DFT results

We ran r2SCAN on tau1-Fe3Al3Si2 and found that its energy of formation is -0.18 eV per atom.
When CuMg30AlO32 in P4/mmm is calculated with r2SCAN, the gap slope with pressure is 35.9 meV/GPa, the computed gap slope with log volume is -6.01 eV and the hydrostatic bulk modulus is 168 GPa.
When PdPt in Pmmn is calculated with r2SCAN, the field gradient Vzz (Pd) is 0.50 ×10²¹ V/m², the quadrupole coupling size (Pd) is 7.99 MHz and the highest NQR line (Pd) is 2.39 MHz.
When Y2ReC2 in Pnma is calculated with r2SCAN, the plasma frequency is 2.60 eV, the rms Fermi velocity is 3.23 ×10⁵ m/s, the resistivity times mean free path is 26.6 ×10⁻¹⁶ Ω m², the lowest plasma frequency is 2.21 eV, the highest plasma frequency is 2.89 eV and the resistivity times mean free path along best axis is 20.7 ×10⁻¹⁶ Ω m².
We ran r2SCAN on CaZn4Sn3 in P4/mmm and found that its electrons per atom (filled shells, Zn 3d) is 10, its band centre from the Fermi level (filled shells, Zn 3d) is -7.82 eV, its electrons per atom (filled shells, Sn 5s) is 1.7, its band centre from the Fermi level (filled shells, Sn 5s) is -7.93 eV, its electrons per atom (filled shells, Sn 5p) is 3.8 and its band centre from the Fermi level (filled shells, Sn 5p) is -3.10 eV.
We ran PBEsol+D3(BJ) on ordered Ga0.5Al0.5Se0.5S0.5 in P3m1 and found that its mean electron mass is 0.44 electron masses.
When Mg on the Co site (MgCo) in olivine cobalt(III) phosphate (site fraction 1/8) is calculated with r2SCANh (remark: not the ground state; doubtful: the moment doesn't fit the electron count, so bands are partly filled on this k-mesh), the computed widest gap near the Fermi level is 0.622 eV, the computed gap between filled and empty levels is 0.000 eV, the net spin moment of the cell is 25.5 μB and the largest spin moment on one atom is 3.180 μB.
We ran r2SCAN+rVV10 on the W(110)/LiCl(001) interface and found that its spacing is 2.88 Å.
We ran r2SCAN on NbNiAl in I4mm and found that its permittivity at 633 nm (ε1) is 5.2 and its permittivity at 633 nm (ε2) is 20.
When the LaPdSn2(131) surface in Cmcm (Pd termination above Sn) is calculated with r2SCAN, the tensile surface stress averaged over directions is 0.9 N/m.
We ran r2SCAN on U3O8(OH)2 in P-1 and found that its energy of formation is -2.80 eV per atom.
When Zn3Al4Cr2O12 in C2/m is calculated with r2SCAN+U, the electrons per atom (filled shells, Zn 3d) is 9.9, the band centre from the valence band top (filled shells, Zn 3d) is -4.77 eV, the electrons per atom (filled shells, Al 3p) is 0.6, the band centre from the valence band top (filled shells, Al 3p) is -4.70 eV, the electrons per atom (filled shells, Cr 3d) is 4.1 and the band centre from the valence band top (filled shells, Cr 3d) is -1.91 eV.
We ran r2SCAN+rVV10 on ordered CdTe0.75Se0.25 in P-43m and found that its energy above hull is 11 meV/atom, its cohesive energy is 2.50 eV/atom, its density is 5.74 g/cm³ and its formation energy with spin-orbit coupling is -0.552 eV/atom.
When La3YIn2 in Pmc21 is calculated with r2SCAN, the bulk modulus is 43 GPa.
When Cu10Al7 in C2/m is calculated with r2SCAN, the states at the Fermi level per eV per atom of its element (Cu 3d) is 0.066 and the states at the Fermi level per eV per atom of its element (Al 3p) is 0.26.
We ran r2SCAN on Au8Sb in I4/mmm and found that its absorption of a small sphere in water (400 to 700 nm) is 22 μm²/μm³ and its absorption of a small sphere in water (700 to 1350 nm) is 2.5 μm²/μm³.
When the InTaO3(100) surface in C2/m (9.5 Å thick film) is calculated with HSE06 (remark: doubtful: it includes the strain energy of another functional's geometry), the surface energy is 0.85 J/m².
We ran r2SCAN+rVV10 on Ge20Sb32Te48 glass (remark: a learned potential made the glass) and found that its density is 5.772 g/cm³, its Young's modulus is 24.499 GPa, its mean coordination is 2.852, its mean bond length is 2.819 Å and its formation energy is 0.050 eV/atom.
We ran HSE06 on Be on C's site next to P on C's site in C in Fd-3m and found that its binding energy (positive if they attract) (Be_C(0) + P_C(+1) → Be_C–P_C(+1)) is 1.70 eV, its binding energy (positive if they attract) (Be_C(-1) + P_C(+1) → Be_C–P_C(0)) is 1.57 eV and its binding energy (positive if they attract) (Be_C(-2) + P_C(+1) → Be_C–P_C(-1)) is 2.04 eV.
When the PdCrSbO6(100) surface in P42nm (3 O termination above PdCrSb, from the bulk band edges) is calculated with r2SCAN+U, the surface electron affinity is 6.42 eV.
When NpH2Cl8 in C2/m is calculated with r2SCAN+rVV10, the hole mass (along b) is 1.4 m_e, the hole mass (at 6° from [101]) is 5.9 m_e and the hole mass (at 22° from the normal to the ab plane) is 16 m_e.
We ran r2SCAN+rVV10 on La3Ge3Cl2 in C2/m and found that its plasma frequency is 1.85 eV, its rms Fermi velocity is 3.46 ×10⁵ m/s, its resistivity times mean free path is 52.1 ×10⁻¹⁶ Ω m², its lowest plasma frequency is 0.63 eV, its highest plasma frequency is 2.82 eV and its resistivity times mean free path along best axis is 23.5 ×10⁻¹⁶ Ω m².
When half-Heusler NbIrGe (-1.5% [111] uniaxial strain) is calculated with HSE06, the computed band gap is 1.29 eV.
When Sc4Ni2InGe4 in C2/m is calculated with r2SCAN, the quadrupole coupling size (In) is 82.1 MHz and the highest NQR line (In) is 12.6 MHz.